{"formula": "Rb2TiO3", "sg": "Cmce, #64", "xc": "r²SCAN", "electron polaron coupling constant α": 7.73, "mean energy of the longitudinal polar phonons [meV]": 38}
{"formula": "FeAgCu2", "sg": "I-4m2, #119", "xc": "DFT-LDA", "magnetization M [Bohr magnetons per atom]": 0.69}
{"formula": "Lu4Hf3O12", "sg": "P-1, #2", "xc": "r2SCAN shifted to the HSE06 gap", "refractive index in the long-wavelength limit": 1.99, "electronic dielectric constant": 3.98, "index of refraction at 589 nm": 2.02, "Δn (long-wavelength limit)": 0.032, "birefringence Δn at 589 nm": 0.034, "ν_d": 51}
{"formula": "RbAlSiO4", "sg": "P6_3, #173", "xc": "r²SCAN", "ΔH_f [eV per atom]": -3.02}
{"formula": "CaY2Al2", "sg": "P4/mbm", "xc": "r²SCAN", "free-carrier plasma energy without interband screening [eV]": 2.64, "minimum unscreened ħω_p over polarizations [eV]": 1.90, "lowest-energy plasmon [eV]": 12.61, "localized surface plasmon resonance quality factor −ε_1/ε_2 at 633 nm": 0.55, "total solar absorptance of an opaque surface [%]": 44, "visible transmittance T_vis at a film thickness of 10 nm [%]": 41}
{"formula": "Ti2MnGe2", "sg": "P4/mbm, #127", "xc": "r²SCAN", "free-carrier plasma energy without interband screening [eV]": 3.04, "lowest-energy plasmon [eV]": 18.28, "total solar absorptance of an opaque surface [%]": 47, "visible transmittance T_vis at a film thickness of 10 nm [%]": 26, "energy width ΔE of the hyperbolic window [eV]": 0.00, "average interband dielectric loss factor ε″ over the 800–2500 nm band": 32}
{"formula": "Ti2RhPdGa2", "sg": "P-6m2, #187", "xc": "HSE", "computed bandgap [eV]": 0.00}
{"formula": "V8Rh", "sg": "I4/mmm, #139", "xc": "r²SCAN", "DOS near E_F (about ±0.2 eV) [states/eV per atom]": 1.116}
{"formula": "MnGaAlSe4", "sg": "I-4", "case": "at 300 K", "xc": "r2SCAN+rVV10", "κ_L ∥ a (within one 100 nm grain) [W m⁻¹ K⁻¹]": 2.9, "b-axis lattice thermal conductivity of a single 100 nm grain [W m⁻¹ K⁻¹]": 2.9, "c-axis lattice thermal conductivity of a single 100 nm grain [W m⁻¹ K⁻¹]": 4.1}
{"formula": "Ta5VC3", "sg": "P3m1, #156", "xc": "GGA-PBEsol", "ρ(300 K) [uOhm cm]": 23.2}
{"formula": "TlAgO(SeO4)", "sg": "C2/c", "xc": "r²SCAN", "hole effective mass along [010] [m_0]": 4.7, "hole effective mass along a direction 4° from [10−1] [m_0]": 7.7, "hole effective mass along a direction 6° from [101] [m_0]": 12}
{"formula": "Ti4AuC3", "sg": "P6_3/mmc, #194", "xc": "r²SCAN", "ΔH_f [eV per atom]": -0.89}